DFT results

With DFT-r2SCAN, we obtain for Pd3Bi (space group Pmma) a distance to the convex hull of 0.0 meV/atom, a cohesive energy (E_coh) of 3.89 eV atom⁻¹, a N(E_F) of 0.43 per eV per atom, an unenhanced Sommerfeld coefficient γ of 4.08 mJ/(mol K²), a density of 12.69 g/cm3 and a formation energy E_f calculated with spin–orbit coupling (SOC) of -0.180 eV atom⁻¹.
With DFT-r2SCAN, we obtain for orthorhombic CaSr (space group Pmma) a distance to the convex hull of 0.0 meV/atom, a cohesive energy (E_coh) of 1.95 eV atom⁻¹, a N(E_F) of 0.47 per eV per atom, an unenhanced Sommerfeld coefficient γ of 2.22 mJ/(mol K²) and a density of 2.14 g/cm3.
Calculations on tetragonal NTaTi (space group P4/nmm) with PBEsol+DMFT yield an electronic specific heat coefficient C_el/T of 8.460 mJ/(mol K²).
With DFT-r2SCAN, we obtain for rhombohedral C₂SZr₄ (space group R3̄m) a distance to the convex hull of 42 meV/atom, a cohesive energy (E_coh) of 7.01 eV atom⁻¹, a N(E_F) of 0.37 per eV per atom, an unenhanced Sommerfeld coefficient γ of 6.02 mJ/(mol K²) and a density of 6.10 g/cm3.
With DFT-r2SCAN, we obtain for orthorhombic AlGa₃NiY (space group Cmcm) a distance to the convex hull of 70 meV/atom, a cohesive energy (E_coh) of 4.04 eV atom⁻¹, a N(E_F) of 0.31 per eV per atom, an unenhanced Sommerfeld coefficient γ of 4.44 mJ/(mol K²) and a density of 6.34 g/cm3.
With PBEsol+DMFT, we obtain for rhombohedral Ni₂Pd₂Zn₃ (space group R3̄m) an electronic specific heat coefficient C_el/T of 11.620 mJ/(mol K²).
With DFT-r2SCAN, we obtain for orthorhombic AuCaMg₂ (space group Cmcm) a heat capacity at 50 K and constant volume of 33.2 J/(mol K), a heat capacity at 100 K and constant volume of 66.8 J/(mol K), a heat capacity at 200 K and constant volume of 89.2 J/(mol K), a heat capacity at 298 K and constant volume of 94.8 J/(mol K), a heat capacity at 600 K and constant volume of 98.4 J/(mol K) and a heat capacity at 1000 K and constant volume of 99.2 J/(mol K).
With DFT-r2SCAN, we obtain for La3Ni2Pt13 (space group P6/mmm) a distance to the convex hull of 0.0 meV/atom, a cohesive energy (E_coh) of 6.07 eV atom⁻¹, a N(E_F) of 0.68 per eV per atom, an unenhanced Sommerfeld coefficient γ of 29.0 mJ/(mol K²), a density of 15.69 g/cm3 and a formation energy E_f calculated with spin–orbit coupling (SOC) of -0.770 eV atom⁻¹.
Calculations on glassy Fe–Zr–P (82 at.% Fe, 5 at.% Zr and 13 at.% P) with DFT-r2SCAN (remark: a learned potential made the glass) yield a vibrational entropy (300 K) of 3.49 k_B per atom and a zero-point energy per atom of 38.4 meV/atom.
With DFT-r2SCAN, we obtain for tetragonal BaMgPt (space group P4/nmm) a distance to the convex hull of 0.0 meV/atom, a cohesive energy (E_coh) of 3.90 eV atom⁻¹, a N(E_F) of 0.28 per eV per atom, an unenhanced Sommerfeld coefficient γ of 1.98 mJ/(mol K²), a density of 7.26 g/cm3 and a formation energy E_f calculated with spin–orbit coupling (SOC) of -0.720 eV atom⁻¹.
With DFT-r2SCAN, we obtain for tetragonal CuFePd₂ (space group I4/mmm) a distance to the convex hull of 0.0 meV/atom, a cohesive energy (E_coh) of 4.36 eV atom⁻¹, a N(E_F) of 0.40 per eV per atom, an unenhanced Sommerfeld coefficient γ of 3.76 mJ/(mol K²) and a density of 10.22 g/cm3.
Calculations on orthorhombic AlFeGe (space group Pnma) with PBEsol+DMFT yield an electronic specific heat coefficient C_el/T of 33.12 mJ/(mol K²).
Calculations on orthorhombic As₃Ti₅ (space group Pnma) with DFT-r2SCAN yield a distance to the convex hull of 24 meV/atom, a cohesive energy (E_coh) of 4.98 eV atom⁻¹, a N(E_F) of 0.72 per eV per atom, an unenhanced Sommerfeld coefficient γ of 13.52 mJ/(mol K²) and a density of 6.03 g/cm3.
With DFT-r2SCAN, we obtain for Ca3RhAu2 (space group Pnma) a distance to the convex hull of 38 meV/atom, a cohesive energy (E_coh) of 3.76 eV atom⁻¹, a N(E_F) of 0.50 per eV per atom, an unenhanced Sommerfeld coefficient γ of 7.08 mJ/(mol K²), a density of 6.91 g/cm3 and a formation energy E_f calculated with spin–orbit coupling (SOC) of -0.678 eV atom⁻¹.
Calculations on tetragonal CCaIrRh₂ (space group P4/mmm) with DFT-r2SCAN yield a distance to the convex hull of 84 meV/atom, a cohesive energy (E_coh) of 5.76 eV atom⁻¹, a N(E_F) of 0.68 per eV per atom, an unenhanced Sommerfeld coefficient γ of 8.05 mJ/(mol K²), a density of 10.51 g/cm3 and a formation energy E_f calculated with spin–orbit coupling (SOC) of -0.209 eV atom⁻¹.
With r2SCAN+rVV10, we obtain for amorphous C47Si46H7 at 2.672 g/cm³ (remark: a learned potential made the glass) a vibrational entropy (300 K) of 1.21 k_B per atom and a zero-point energy per atom of 111 meV/atom.
Calculations on orthorhombic CsHgPrSe₃ (space group Cmcm) with r2SCAN+rVV10 yield a vibrational contribution to the entropy at 50 K of 60.0 J/(mol K), a vibrational contribution to the entropy at 100 K of 132.0 J/(mol K), a vibrational contribution to the entropy at 200 K of 225.0 J/(mol K), a vibrational contribution to the entropy at 298 K of 282.6 J/(mol K), a vibrational contribution to the entropy at 600 K of 385.8 J/(mol K) and a vibrational contribution to the entropy at 1000 K of 462.0 J/(mol K).
Calculations on wurtzite BP (space group P6₃mc) with DFT-PBEsol yield an average linear CTE at room temperature of 2.628 ppm/°C, a Gruneisen gamma at room temperature of 0.634, a C_p(300 K) of 29.42 J/(mol K) and an entropy at 298.15 K of 20.22 J/(mol K). As measured, BP (F-43m) has a heat capacity of 29.6 J/(mol K) (300 K) and a standard entropy of 27 J/(mol K). As measured, BP (zincblende, F-43m) has a linear thermal expansion coefficient of 3.65 10⁻⁶/K.
Calculations on orthorhombic SV₂Zr (space group Cmcm) with PBEsol+DMFT yield an electronic specific heat coefficient C_el/T of 5.932 mJ/(mol K²).
With DFT-r2SCAN, we obtain for tetragonal Ge₂InLa₂ (space group P4/mbm) a heat capacity at 50 K and constant volume of 62.0 J/(mol K), a heat capacity at 100 K and constant volume of 101.0 J/(mol K), a heat capacity at 200 K and constant volume of 118.0 J/(mol K), a heat capacity at 298 K and constant volume of 121.5 J/(mol K), a heat capacity at 600 K and constant volume of 124.0 J/(mol K) and a heat capacity at 1000 K and constant volume of 124.5 J/(mol K).
With DFT-r2SCAN, we obtain for triclinic O₉P₃Ru (space group P1̄) a vibrational contribution to the entropy at 100 K of 46 J/(mol K), a vibrational contribution to the entropy at 200 K of 121 J/(mol K), a vibrational contribution to the entropy at 298 K of 190 J/(mol K), a vibrational contribution to the entropy at 600 K of 356 J/(mol K) and a vibrational contribution to the entropy at 1000 K of 503 J/(mol K).
Calculations on ScRuPtSn (space group I-4m2) with PBEsol+DMFT yield an electronic specific heat coefficient C_el/T of 2.664 mJ/(mol K²).
Calculations on a (001)-oriented orthorhombic In₂PdZr surface (space group Cmcm) (slab thickness = 3.5 Å) with PBEsol+DMFT yield an electronic specific heat coefficient C_el/T of 17.292 mJ/(mol K²).
Calculations on tetragonal AlLa₁₅Mg₄ (space group P4/mmm) with DFT-r2SCAN yield a distance to the convex hull of 87 meV/atom, a cohesive energy (E_coh) of 3.49 eV atom⁻¹, a N(E_F) of 1.16 per eV per atom, an unenhanced Sommerfeld coefficient γ of 54.4 mJ/(mol K²) and a density of 5.49 g/cm3.
Calculations on trigonal YZn₈Zr₃ (space group P3m1) with DFT-r2SCAN yield a distance to the convex hull of 57 meV/atom, a cohesive energy (E_coh) of 3.08 eV atom⁻¹, a N(E_F) of 0.51 per eV per atom, an unenhanced Sommerfeld coefficient γ of 14.5 mJ/(mol K²) and a density of 7.13 g/cm3.
Calculations on rhombohedral AuCu₂Sn₄ (space group R3̄m) with DFT-r2SCAN yield a distance to the convex hull of 35 meV/atom, a cohesive energy (E_coh) of 3.48 eV atom⁻¹, a N(E_F) of 0.34 per eV per atom, an unenhanced Sommerfeld coefficient γ of 5.60 mJ/(mol K²), a density of 8.94 g/cm3 and a formation energy E_f calculated with spin–orbit coupling (SOC) of -0.012 eV atom⁻¹.
With DFT-r2SCAN, we obtain for Heusler GaHfPd₂ a distance to the convex hull of 36 meV/atom, a cohesive energy (E_coh) of 5.09 eV atom⁻¹, a N(E_F) of 0.53 per eV per atom, an unenhanced Sommerfeld coefficient γ of 5.04 mJ/(mol K²), a density of 11.82 g/cm3 and a formation energy E_f calculated with spin–orbit coupling (SOC) of -0.740 eV atom⁻¹.
With PBEsol+DMFT, we obtain for tetragonal Co₆NiRu (space group P4/mmm) an electronic specific heat coefficient C_el/T of 98.64 mJ/(mol K²).
With DFT-r2SCAN, we obtain for monoclinic CeCuS₄Sr (space group P2₁/m) a distance to the convex hull of 24 meV/atom, a cohesive energy (E_coh) of 4.72 eV atom⁻¹, a N(E_F) of 0.29 per eV per atom, an unenhanced Sommerfeld coefficient γ of 4.83 mJ/(mol K²) and a density of 4.59 g/cm3.
Calculations on a (110)-oriented tetragonal CoNi₄ surface (space group I4/m) (slab thickness = 3.9 Å) with PBEsol+DMFT yield an electronic specific heat coefficient C_el/T of 144.75 mJ/(mol K²).
With DFT-r2SCAN, we obtain for monoclinic N₆PuSr₃U₂ (space group C2/m) a distance to the convex hull of 17 meV/atom, a cohesive energy (E_coh) of 5.44 eV atom⁻¹, a N(E_F) of 0.40 per eV per atom, an unenhanced Sommerfeld coefficient γ of 11.3 mJ/(mol K²), a density of 8.90 g/cm3 and a formation energy E_f calculated with spin–orbit coupling (SOC) of -1.442 eV atom⁻¹.
Calculations on Pd2MnIn (space group Pmmm) with DFT-r2SCAN yield a distance to the convex hull of 26 meV/atom, a cohesive energy (E_coh) of 3.99 eV atom⁻¹, a N(E_F) of 0.35 per eV per atom, an unenhanced Sommerfeld coefficient γ of 3.28 mJ/(mol K²) and a density of 9.82 g/cm3.